DFT results

Q: What does HSE06 give for BaTmF5 [C2/c] (remark: 4f levels left out)?
A: The computed band gap is 9.66 eV.

Q: What does r²SCAN give for Ca6SeTe5 [C2/m]?
A: The computed band gap is 2.00 eV.

Task: estimate the HSE06 result for CdS24Sc22Se24Tc [P1].
Answer: computed band gap 1.26 eV

Q: What does PBEsol+DMFT give for Pd9Re2Zr [P4/mmm]?
A: The computed band gap is 0.00 eV.